Computed values

| compound | symmetry | method | result |
|---|---|---|---|
| GdBr2Cl | C2/m, No. 12 | HSE06 | theoretical band gap of the monolayer 5.42 eV |
| Sc5ZrAl4 | P4/mmm | r²SCAN | zz component of the Zr electric-field-gradient tensor in its principal axis system 3.13 ×10²¹ V/m²; electric field gradient asymmetry η at the zirconium nucleus 0.00; unsigned quadrupole coupling constant (QCC) of Zr 13.3 MHz; frequency of the uppermost Zr NQR line 3.99 MHz |
| rubidium platinum sulfide (Rb2Pt3S4) | Fmmm, No. 69 | r²SCAN+rVV10 | shear elastic modulus 12.0 GPa; elastic modulus (E) 32.2 GPa; Poisson's ratio (μ) 0.34; ρ_calc 6.69 g/cm³; modulus of hydrostatic compression 28.2 GPa; universal anisotropy 1.5 |
| Sr2YbMoO6 | P21/c | PBEsol+U | ion-clamped dielectric constant 5.92; lattice contribution to the permittivity ε_latt 21.2; refr. index 2.43; n_max − n_min 0.127; R (below E_g) 0.174; electronic polarisability 19.9 Å³ per formula unit |